DFT results

1. MgAs₂O₆ [C2/m]: DFT-r2SCAN volume of the conventional unit cell (Z = 2) 221.7 Å³
2. LiLa₂NiO₅ [Ima2]: DFT-r2SCAN unit cell volume 461.2 Å³, number of atoms in the cell 36, volume per atom 12.81 Å³